Simulation summary

hybrid DFT (HSE06) gives triclinic C12H16N2O5 (space group P-1, #2) a calculated minimum direct band gap of 4.49 eV and a calculated Eg (with SOC) of 4.44 eV.